Simulation summary

Boltzmann equation in r2SCAN gives In2P3N7 (space group P-421m) (temperature: 300) a mean phonon thermal conductivity at 300 K calculated with the r2SCAN functional of 2.5 W m-1 K-1, a smallest eigenvalue of the κ_L tensor at 300 K (r2SCAN-BTE) of 1.49 W m-1 K-1, a lattice thermal conductivity anisotropy ratio κ_max/κ_min at 300 K (BTE, r2SCAN) of 2.02, an average phonon linewidth-to-frequency ratio at 300 K from the Boltzmann transport equation with r2SCAN of 3.86 % and a relative coherence contribution to the lattice thermal conductivity at 300 K (BTE, r2SCAN) of 30.01 %.

Boltzmann equation in r2SCAN predicts that BeWN2 (space group R3m) (temperature: 300) has a mean phonon thermal conductivity at 300 K calculated with the r2SCAN functional of 47.9 W m-1 K-1, a smallest eigenvalue of the κ_L tensor at 300 K (r2SCAN-BTE) of 37.41 W m-1 K-1, a lattice thermal conductivity anisotropy ratio κ_max/κ_min at 300 K (BTE, r2SCAN) of 1.42, an average phonon linewidth-to-frequency ratio at 300 K from the Boltzmann transport equation with r2SCAN of 1.01 % and a relative coherence contribution to the lattice thermal conductivity at 300 K (BTE, r2SCAN) of 0.18 %.

Boltzmann equation in r2SCAN gives PbZnCs₂ (space group Cmcm) (temperature: 300) a mean phonon thermal conductivity at 300 K calculated with the r2SCAN functional of 0.35 W m-1 K-1, a smallest eigenvalue of the κ_L tensor at 300 K (r2SCAN-BTE) of 0.31 W m-1 K-1, a lattice thermal conductivity anisotropy ratio κ_max/κ_min at 300 K (BTE, r2SCAN) of 1.26, an average phonon linewidth-to-frequency ratio at 300 K from the Boltzmann transport equation with r2SCAN of 5.60 % and a relative coherence contribution to the lattice thermal conductivity at 300 K (BTE, r2SCAN) of 17.00 %.

Boltzmann equation in r2SCAN gives SnRa₂ (space group Fm-3m) (temperature: 300) a mean phonon thermal conductivity at 300 K calculated with the r2SCAN functional of 1.93 W m-1 K-1, a smallest eigenvalue of the κ_L tensor at 300 K (r2SCAN-BTE) of 1.93 W m-1 K-1, a lattice thermal conductivity anisotropy ratio κ_max/κ_min at 300 K (BTE, r2SCAN) of 1.00, an average phonon linewidth-to-frequency ratio at 300 K from the Boltzmann transport equation with r2SCAN of 3.19 % and a relative coherence contribution to the lattice thermal conductivity at 300 K (BTE, r2SCAN) of 2.72 %.

Boltzmann equation in r2SCAN predicts that LuGd₃Ge₄O₁₄ (space group R-3m) (temperature: 300) (remark: without scattering by spins) has a mean phonon thermal conductivity at 300 K calculated with the r2SCAN functional of 3.6 W m-1 K-1, a smallest eigenvalue of the κ_L tensor at 300 K (r2SCAN-BTE) of 3.48 W m-1 K-1 and a lattice thermal conductivity anisotropy ratio κ_max/κ_min at 300 K (BTE, r2SCAN) of 1.12.

Boltzmann equation in r2SCAN gives GaN (temperature: 300) a mean phonon thermal conductivity at 300 K calculated with the r2SCAN functional of 230.6 W m-1 K-1, a smallest eigenvalue of the κ_L tensor at 300 K (r2SCAN-BTE) of 229.73 W m-1 K-1, a lattice thermal conductivity anisotropy ratio κ_max/κ_min at 300 K (BTE, r2SCAN) of 1.01, an average phonon linewidth-to-frequency ratio at 300 K from the Boltzmann transport equation with r2SCAN of 0.20 % and a relative coherence contribution to the lattice thermal conductivity at 300 K (BTE, r2SCAN) of 0.00 %. When GaN (P63mc) is measured, the thermal conductivity is 2 W/(cm K), or 200 W/(m K) (300 K).